Simulation summary

r2SCAN0 predicts that CHf$_2$N$_4$ (P-3m1, No. 164) ((0001)-plane biaxial strain: +3%) has a theoretical minimum direct band gap of 4.522 eV. HSE06+D3 gives C5H10N2O7P2 (P-1) (at 6 GPa) a theoretical minimum direct band gap of 6.220 eV. HSE06 hybrid DFT gives the (001) face of FrGaS$_2$ (C2/c, No. 15) (8.2 Å thick layer) a theoretical minimum direct band gap of 3.610 eV. HSE06+D3 predicts that ordered In$_{1.5}$Al$_{0.5}$S$_3$ (Cm, No. 8) (4 GPa) has a theoretical minimum direct band gap of 1.735 eV. DSH predicts that α-niobium(IV) oxide has a theoretical minimum direct band gap of 1.699 eV. r2SCAN meta-GGA predicts that monoclinic aluminum orthoniobate has a theoretical minimum direct band gap of 4.269 eV. HSE06 hybrid DFT predicts that RbLiCdS2 (I-4m2) has a theoretical minimum direct band gap of 3.047 eV. r2SCAN+D3(BJ) gives a nanosheet of BiS$_3$Sb (C2/m, No. 12) (1-layer-thick film) a theoretical minimum direct band gap of 1.687 eV. rev-vdW-DF2 gives α-tungsten(VI) chloride (8 GPa) a theoretical minimum direct band gap of 1.188 eV. DD-RSH-CAM predicts that SrPbTi2O6 (Pmm2) (on the lattice of CaPbTi2O6) has a theoretical minimum direct band gap of 5.164 eV. In experiments on unstrained MgO (Fm-3m), the band gap is 7.7 eV (direct, optical). HSE06 hybrid DFT predicts that MgO (Fm-3m) (+2.25% uniaxial strain along [111]) has a theoretical minimum direct band gap of 6.375 eV. DFT-LDA predicts that ordered Ga$_{0.875}$Al$_{0.125}$Te$_{0.125}$Se$_{0.875}$ (P3m1, No. 156) (ε_[1-100] = +1%, uniaxial) has a theoretical minimum direct band gap of 0.472 eV. MS2 predicts that AuInLiSc (F-43m, No. 216) has a theoretical minimum direct band gap of 1.036 eV. AM05 predicts that Al3PAsSb (P3m1) (+2.4% biaxial strain in the (11-20) plane, other dimensions held) has a theoretical minimum direct band gap of 0.332 eV. r2SCAN meta-GGA gives C$_8$H$_6$CrO$_4$ (P-1, No. 2) a theoretical minimum direct band gap of 3.155 eV. DD-RSH-CAM gives AgTl2AlF6 (Fm-3m) a theoretical minimum direct band gap of 7.015 eV.